Ga$_2$AlCrS$_6$ (C2/c), 600 K
functional: r²SCAN
frequency ω at which the normalized cumulative κ$_L$ reaches 50%: 51 cm-1
frequency ω at which the normalized cumulative κ$_L$ reaches 90%: 104 cm-1

Fe$_5$O$_8$ (C2/m), 300 K
functional: r²SCAN+U
lattice thermal conductivity: 6.6 W m-1 K-1
isotope-pure lattice thermal conductivity (LTC): 6.6 W m-1 K-1
κ$_{lat}$ (grain size 100 nm): 4.6 W m-1 K-1
thermal diffusivity α (lattice only): 2.2 mm²/s
isochoric heat capacity Cv: 2.94 MJ/(m³ K)
heat-capacity-weighted anharmonic linewidth-to-frequency ratio in percent: 2.5

CrAu5 (P2/m)
functional: PBEsol+SOC
remark: not the ground state
average DOS within approximately ±0.2 eV of the Fermi level: 0.450 states/eV per atom
largest on-site spin moment: 3.595 μB
maximum absolute local orbital moment: 0.033 μB

In$_2$SnO$_5$ (Cmcm)
functional: r²SCAN
highest longitudinal-optic (LO) polar mode frequency: 762 cm-1

AsSBr (P21/c), at 300 K
functional: r²SCAN+rVV10
median group speed of heat-carrying modes in the direction of best heat conduction: 1.0 km s⁻¹
median phonon scattering time for heat-carrying modes in the direction of best heat conduction: 5.0 ps

Cu$_6$ScO$_8$ (Fm-3m)
functional: r²SCAN+U
density ρ: 4.85 g/cc
energy relative to competing phases: 49 meV atom⁻¹

ZrPt2Cu (I4/mmm)
functional: r²SCAN
E$_{form}$: -0.90 eV atom⁻¹

Ca$_{19}$In$_8$N$_7$ (Fm-3m), neutral In vacancy defect (VIn), at the In-rich extreme
functional: r²SCAN
formation energy E$_f$: 2.29 eV

Cs$_4$AuAgAs$_2$ (C2/m)
functional: HSE06
calculated band gap: 1.55 eV

SrIn$_3$Al (I4mm)
functional: r²SCAN
unscreened plasma frequency: 4.19 eV
RMS Fermi velocity: 9.60 ×10⁵ m/s
product of electrical resistivity ρ and carrier mean free path λ: 28.6 ×10⁻¹⁶ Ω m²
ω$_p$,min: 2.59 eV
maximum Drude plasma frequency: 4.79 eV
resistivity–mean free path product along the best axis: 22.6 ×10⁻¹⁶ Ω m²

(10-10) MoCo$_5$ surface (P-62m), 11.3 Å thick layer
functional: LDA
magnetic moment: 0.73 μB per atom

BiMg$_3$O$_5$ (P1)
functional: r²SCAN+rVV10
density ρ: 5.60 g/cc
energy relative to competing phases: 99 meV atom⁻¹
cohesive energy of the solid: 4.78 eV atom⁻¹

C$_4$H$_{14}$Cl$_4$N$_2$Sn (P2$_1$/c)
functional: HSE06
calculated band gap: 5.05 eV

rhombohedral Bi, substitutional Co (CoBi), site fraction 1/32
functional: r²SCAN
lattice constant a: 4.473 Å
c-axis lattice parameter: 12.24 Å
doped-site bond distance d$_{avg}$, averaged over the 6 nearest neighbours: 2.849 Å
relative change in volume per atom: -3.895 %

ordered Si$_{0.5}$Sn$_{0.5}$ (Imm2), external pressure of 2 GPa
functional: HSE06
calculated E$_g$^dir: 0.631 eV

K$_2$Fe(SO$_4$)$_2$·2H$_2$O (P-1)
functional: r²SCAN+U
conduction-band density-of-states effective mass: 26 mₑ
effective density of states in the conduction band at 300 K: 3.3e+21 cm⁻³
energy offset of the next same-spin conduction band: 0.09 eV
hole DOS effective mass: 28 mₑ
valence band effective density of states N$_v$ at 300 K: 3.6e+21 cm⁻³
splitting between the top valence band and the next same-spin band: 1.24 eV

Mo$_{20}$FeSi$_{42}$ (Immm)
functional: r²SCAN
energy relative to competing phases: 17 meV atom⁻¹
density of states at the Fermi level: 0.08 per eV per atom

WMnIr$_2$ (I4/mmm)
functional: r²SCAN
size of the spin moment per tungsten atom with spin-orbit interaction included: 0.43 μB
size of the spin moment per manganese atom with spin-orbit interaction included: 3.33 μB

Ag$_2$CO$_3$ (P2$_1$/m), p-type conduction
functional: HSE06 + SOC
S at carrier concentration 1e+18 cm⁻³ and T = 900 K: 752 μV/K
S at carrier concentration 1e+19 cm⁻³ and T = 900 K: 554 μV/K
S at carrier concentration 1e+20 cm⁻³ and T = 900 K: 356 μV/K
S at carrier concentration 1e+21 cm⁻³ and T = 900 K: 163 μV/K

LaRh$_6$GeAs$_3$ (P-6m2)
functional: r²SCAN
elastic shear modulus: 66.7 GPa
Young's modulus of elasticity: 179 GPa
transverse contraction ratio: 0.34
density ρ: 10 g/cc
modulus of hydrostatic compression: 189 GPa
universal anisotropic index: 0.16

Sr$_2$H$_2$S (P-3m1)
functional: r²SCAN + SOC
valence-band spin splitting Δ$_v$: 0.00 meV
spin-splitting parameter α of the valence band: 0.00 eV Å
CB spin splitting: 0.00 meV
SOC-induced spin-splitting parameter α (conduction band): 0.00 eV Å

ThAl$_4$C$_4$ (I4/m)
functional: HSE06 + SOC
Seebeck coefficient S of the undoped material at 300 K: -238 μV/K
Seebeck coefficient S of the undoped material at 600 K: -142 μV/K
Seebeck coefficient S of the undoped material at 900 K: -94 μV/K

Bi$_2$MgPdO$_6$ (P2$_1$/c)
functional: r²SCAN
mean atomic volume: 12.4 Å3/atom

NbPtAl (P6$_3$/mmc)
functional: r²SCAN
L*: 83
a* value: -1
yellowness (b*): 4
chroma (C*$_{ab}$): 4